rhombohedral MgAl2SbAsSe4 (space group R3m, rhombohedral) by vdW-DF3-opt2 → volume of the unit cell (hexagonal axes) 688.8 Å³, number of atoms in the cell 27, volume per atom 25.51 Å³
tetragonal SnWO5 (space group I4mm, tetragonal) by SevenNet-l3i5 (machine-learned potential) → volume of the unit cell 269.5 Å³, number of atoms in the cell 14
monoclinic Zn3Sb2O6 (space group P2_1/c, monoclinic) by r2SCAN → volume of the unit cell 715.2 Å³, number of atoms in the cell 44, volume per atom 16.25 Å³
Rb2SrSn2Te4 (space group C2/m) by HSE06 → volume of the unit cell (18 atoms) 709.6 Å³
monoclinic Cu2SnSiP4 (space group C2, monoclinic) by PBEsol → volume of the unit cell 304.9 Å³, number of atoms in the cell 16, volume per atom 19.06 Å³
anti-CdCl2-type Cs2O (space group R-3m, rhombohedral) by SevenNet-l3i5 (machine-learned potential) → volume of the unit cell (hexagonal axes) 325.9 Å³, number of atoms in the cell 9
tetragonal Zr5TaSi4 (space group P4/m, tetragonal) by PBEsol → volume of the unit cell (Z = 1) 177.3 Å³, volume per atom 17.73 Å³
orthorhombic NaBaSi (space group Cmcm, orthorhombic) by r2SCAN+rVV10 → volume of the unit cell 401.8 Å³, number of formula units Z 4, volume per atom 33.48 Å³
rhombohedral LaBiRuAlO6 (space group R3, rhombohedral) by rev-vdW-DF2 → volume of the unit cell (hexagonal axes, 30 atoms) 351.3 Å³
orthorhombic GaAl2As3 (space group Cmc2_1, orthorhombic) by MACE-MPA-0 (machine-learned potential) → volume of the unit cell (Z = 4) 566.2 Å³
wurtzite BeTe (space group P63mc) by PBE+SOC → volume of the unit cell 90.08 Å³, number of formula units Z 2, volume per atom 22.52 Å³
orthorhombic ZrGaInAl (space group Pmmm, orthorhombic) by r2SCAN+SOC → volume of the unit cell 75.70 Å³, number of formula units Z 1
monoclinic AuInSSe (space group Cm, monoclinic) by PET-OMat-S (machine-learned potential) → volume of the unit cell 228.2 Å³, number of formula units Z 2, volume per atom 28.53 Å³
monoclinic Ag5Sc2F12 (space group C2/m, monoclinic) by r2SCAN → volume of the unit cell (38 atoms) 517.6 Å³
rhombohedral Nb3Se2 (space group R-3m, rhombohedral) by PET-OMat-S (machine-learned potential) → volume of the unit cell (hexagonal axes, Z = 3) 285.7 Å³, volume per atom 19.04 Å³
InGaAl2N4 (space group P-42m) by LDA → volume of the unit cell (8 atoms) 92.24 Å³
rhombohedral Na4ZnBi2 (space group R-3m, rhombohedral) by SOGGA → volume of the unit cell (hexagonal axes) 691.6 Å³, number of atoms in the cell 21
monoclinic CsSbP2O7 (space group C2, monoclinic) by r2SCAN → volume of the unit cell 387.2 Å³, number of atoms in the cell 22
hexagonal Ti2GaN (space group P6_3/mmc, hexagonal) by r2SCAN+rVV10 → volume of the unit cell (Z = 2) 102.4 Å³
MoCoGe (space group Pnma) by PBEsol → volume of the unit cell 156.9 Å³, number of formula units Z 4
orthorhombic MoWB (space group Cmcm, orthorhombic) by PET-MAD-S 1.6 (machine-learned potential) → volume of the unit cell (Z = 4) 146.9 Å³
monoclinic InGaB2As4 (space group Cm, monoclinic) by PBEsol → volume of the unit cell 300.4 Å³, number of formula units Z 2
tetragonal Ga2AsBi (space group P-4m2, tetragonal) by PET-OMat-S (machine-learned potential) → volume of the unit cell 114.2 Å³, number of formula units Z 1
orthorhombic SiO2 (space group Ima2, orthorhombic) by r2SCAN → volume of the unit cell 429.1 Å³, number of formula units Z 8